monoclinic Na₄Cu₅O₁₀ in C2/m | r2SCAN | unit-cell volume 454.9 Å³ | number of atoms in the cell 38